Calculated properties

crystal	symmetry	case	method	remark	result
BaCoIrCu	No. 8	-	DFT (PBEsol)	-	total magnetic moment per atom 0.3 μB/atom
Lu5GaS9	P-1	Ga on Lu's site, site 2i at 0.04 0.19 0.46	r2SCAN with HSE06 band edges	further charges may be stable	E(+2/0) - E_VBM 0.77 eV; E_CBM - E(+2/0) 1.99 eV; E(0/-1) - E_VBM 2.56 eV; E_CBM - E(0/-1) 0.19 eV; E(-1/-2) - E_VBM 2.73 eV; E_CBM - E(-1/-2) 0.02 eV
Ti₃Ni₄Zn₂	No. 164	-	DFT (r2SCAN)	-	C11 276 GPa; C12 123 GPa; C13 94.9 GPa; C33 299 GPa; C44 35.1 GPa; C14 -32.0 GPa
SrPt₂GaSn	No. 11	-	DFT (r2SCAN)	elastically unstable	C46 -8.2 GPa